Calculated properties

compound & theory & remark & electron injection barrier [eV] & hole injection barrier [eV] \\
\hline
α-CaF2 (111) contacted by hexagonal close-packed Lu (0001) & r²SCAN+rVV10 with HSE06 band edges & this method failed a lab check: a barrier's change between two metals on one substrate & 1.97 & 7.52 \\
cubic MgAl2O4 (110) contacted by cubic LaSn3 (110) & r²SCAN+rVV10 with HSE06 band edges & this method failed a lab check: a barrier's change between two metals on one substrate & 2.92 & 4.35 \\